Simulation summary

## Cr3Pt5 (space group P4/mmm)
r²SCAN+rVV10 results
remark: another spin order may be lower
total magnetic moment per formula unit: 9.71 μB

## Heusler TiCo2Ge
r²SCAN results
magnetic moment: 2.0 μB per formula unit

## Ag8Bi7NbF32 (space group I4/mmm)
r²SCAN0 results
remark: the magnetic order is undecided
magnetic moment: 2.00 μB/formula unit

## PtNaH (space group No. 123)
r²SCAN results
magnetic moment: 0.00 μB per formula unit

## Zr31SbO64 (space group No. 119)
r²SCAN results
total magnetic moment: 0.00 μB per formula unit

## MgCoTi2 (space group No. 216)
BEEF-vdW results
remark: doubtful; another spin order may be lower
magnetic moment: 1.37 μB per formula unit

## β-K2SO4-type Ba2SiO4
r²SCAN0 results
total magnetic moment per formula unit: 0.00 μB

## antiperovskite Mn4N (space group No. 221)
HSE06 results
magnetic moment: 15.12 μB/formula unit

## AgZn2GaS4 (space group I-4)
r²SCAN+rVV10 results
net magnetic moment: 0.00 μB/formula unit

## Zr4YN4 (space group No. 12)
r²SCAN results
net magnetic moment: 0.00 μB/formula unit

## Sc3BiTe6 (space group No. 43)
r²SCAN+rVV10 results
M_tot per f.u.: 0.00 μB

## PdCuBa2O4 (space group No. 2)
r²SCAN results
total spin moment per formula unit: 0.00 μB

## La2Yb2Te5 (space group Pnma)
r²SCAN+rVV10 results
remark: the magnetic order is undecided
magnetic moment: 0.11 μB/formula unit

## NiBeO2 (space group No. 156)
r²SCAN results
remark: other calculations of this phase find no net moment
total spin moment: 2.01 μB per formula unit

## MoSn2O4 (space group No. 60)
r²SCAN+rVV10 results
total spin moment: 0.00 μB per formula unit

## MnCsO4 (space group No. 62)
r²SCAN+U results
magnetic moment per formula unit: 0.00 μB

## Cu2HfI6 (space group Pc)
r²SCAN+rVV10 results
net moment: 0.00 μB/formula unit

## Tc2PrSrO5N (space group No. 5)
r²SCAN results
remark: 4f moments left out
net magnetic moment: 0.00 μB/formula unit

## Zn3Ru (space group No. 221)
r²SCAN results
magnetic moment: 0.00 μB/formula unit

## PdK2I2Br4 (space group No. 44)
r²SCAN+rVV10 results
magnetic moment per formula unit: 0.00 μB

## IrFeTi2 (space group No. 225)
PBEsol results
magnetic moment per formula unit: 0.74 μB

## MoRuCoAl (space group Pmmm)
r²SCAN results
remark: another spin order may be lower
total spin moment: 1.79 μB/formula unit

## Hg3Rb2Se4 (space group No. 2)
r²SCAN+rVV10 results
magnetic moment: 0.00 μB per formula unit

## CoFe3IrS13 (space group P21)
r²SCAN results
M_tot per f.u.: 0.00 μB